DFT results

Formula	Symmetry	Method	Result
Cu3TeO3Cl3	P-1	r2SCAN	elastic constant (C44) 16.4 GPa; elastic constant (C55) 13.6 GPa; elastic constant (C66) 16.2 GPa; elastic constant (C14) 2.2 GPa; elastic constant (C15) 3.2 GPa; elastic constant (C16) 11.2 GPa
Ga2Ba3GeSi	Imm2	r2SCAN	absorption of a small sphere in water (400 to 700 nm) 13 μm²/μm³; absorption of a small sphere in water (700 to 1350 nm) 4.6 μm²/μm³